Calculated properties

Calculations on InGa4AlAs6 (space group P3m1) with TASK yield a hole mass (harmonic mean over directions) of 0.251 m_e.

With r2SCAN+rVV10, we obtain for Zn2MnI6 (space group P-31m) (remark: doubtful) a hole mass (harmonic mean over directions) of 0.766 m_e.